crystal; symmetry; method; remark; result; expt.
glassy gallium aluminum oxide (Ga0.74Al0.26O1.5); -; r²SCAN+rVV10; a learned potential made the glass; dens. 4.82 g/cm^3; -
B4Mo; R-3m; r²SCAN+rVV10; -; "mass per unit volume 5.62 g/cm^3; decomposition energy (negative if stable) 47 meV/atom; energy of cohesion 6.47 eV/atom; density of states at the Fermi energy 0.16 per eV per atom"; B4Mo (hexagonal): density 6.18 g/cm³ (theoretical density)
glassy Sb–S (24 at.% Sb and 76 at.% S); -; a learned potential; the network and its density may be an artifact of the potential; "ρ_mass 3.328 g/cm^3; atomic number density ρ0 37.401 atoms/nm³"; -
Cu5Rh; P4/mmm; r2SCAN; -; "mass per unit volume 9.735 g/cm^3; average nearest-neighbor distance ⟨dNN⟩ 2.529 Å; length of lattice vector a 2.599 Å; lattice parameter c 10.62 Å; shortest interatomic distance involving Rh 2.599 Å"; -
B2GeSe5; C2/c; r²SCAN+rVV10; -; "mass per unit volume 4.02 g/cm^3; decomposition energy (negative if stable) 101 meV/atom; energy of cohesion 3.91 eV/atom"; -
Mo3Sc; P4/nmm; PBEsol; -; "mass per unit volume 8.10 g/cm^3; decomposition energy (negative if stable) 0 meV/atom; density of states at the Fermi energy 0.40 per eV per atom"; -
LaMgP2Pt2; P-3m1; PBEsol; -; "mass per unit volume 9.273 g/cm^3; average nearest-neighbor distance ⟨dNN⟩ 2.564 Å; length of lattice vector a 4.075 Å; lattice parameter c 7.663 Å; ⟨dNN⟩ (Pt site, 7-fold coordination) 2.699 Å"; -
glassy In-doped ZnO (21 cation % In); -; r²SCAN+rVV10; a learned potential made the glass; dens. 5.93 g/cm^3; -
melt-quenched amorphous Fe–Ta–W (75 at.% Fe, 16 at.% Ta and 9 at.% W); -; r2SCAN; a learned potential made the glass; dens. 11.0 g/cm^3; -
Cd6In; P4/mmm; r2SCAN; -; "mass per unit volume 7.90 g/cm^3; decomposition energy (negative if stable) 53 meV/atom; energy of cohesion 1.21 eV/atom; density of states at the Fermi energy 0.34 per eV per atom"; -
glassy ZnZrGaOx (Zn:Zr:Ga = 68:21:11); -; r²SCAN+rVV10; a learned potential made the glass; "mass density ρm 5.433 g/cm^3; tensile modulus 99.392 GPa; mean number of nearest neighbours around a cation 4.672; avg. bond length 2.014 Å; formation energy per atom (E_form) -2.164 eV/atom"; -
Gd2O7Zr2 pyrochlore; -; r2SCAN; -; "mass per unit volume 6.85 g/cm^3; decomposition energy (negative if stable) 19 meV/atom; energy of cohesion 7.32 eV/atom"; -
amorphous Mg36Si32Al22Ti10 oxide; -; a learned potential; -; "ρ_mass 2.789 g/cm^3; atomic number density ρ0 80.284 atoms/nm³; mean cation co-ordination number 4.507"; -
glassy As–Te–Se–S (27 at.% As, 29 at.% Te, 17 at.% Se and 27 at.% S); -; r²SCAN+rVV10; a learned potential made the glass; dens. 4.40 g/cm^3; -
C3Cr4Nb2; Amm2; r2SCAN; -; "mass per unit volume 6.44 g/cm^3; decomposition energy (negative if stable) 221 meV/atom; energy of cohesion 5.58 eV/atom; density of states at the Fermi energy 0.36 per eV per atom"; -
CInLa3; Pm-3m; PBEsol; -; "mass per unit volume 6.55 g/cm^3; decomposition energy (negative if stable) 29 meV/atom; density of states at the Fermi energy 0.72 per eV per atom"; -